compound	space group	system	method	remark	result
RhIrSe3	R-3, rhombohedral	-	hybrid DFT (HSE06)	-	calculated band gap 0.68 eV
CuMnIn2Te4	I-42m	at 300 K	r2SCAN+rVV10	-	frequency below which heat is carried in 100 nm grains (50%) 32 cm-1; frequency below which heat is carried in 100 nm grains (90%) 81 cm-1
Ir4Ga4AlB	C2/m, monoclinic	-	PET-OMAD-S (machine-learned potential)	-	lowest optical phonon at the zone centre (negative if imaginary) 18.39 cm⁻¹
Cr2Te2BrCl	Pmm2	at 300 K	r2SCAN+rVV10	-	median speed (heat carriers along the best direction) 1.8 km/s; median lifetime (heat carriers along the best direction) 18 ps
Ba3STe2	P-3m1, trigonal	-	DFT (r2SCAN)	-	energy of formation -2.20 eV per atom
I4/mcm W5Si3(110) on Pm-3m HoRh(110)	-	-	r2SCAN+rVV10	-	work of separation 3.52 J/m²; shortest distance across 2.65 Å; contact potential 0.990 eV
NbV4In	F-43m	neutral Nb vacancy, 24-atom cell, from the pure elements	SCAN+rVV10	doubtful: it includes the strain energy of another functional's geometry	defect formation energy 3.41 eV
Mo2FeCo3	P6_3/mmc, hexagonal	-	DFT (r2SCAN)	-	unscreened plasma energy of free electrons 2.99 eV; lowest plasmon 9.63 eV; sunlight absorbed by an opaque piece 36 %; daylight through a 10 nm film 13 %; width of hyperbolic range 0.00 eV; mean interband ε2 from 800 to 2500 nm 62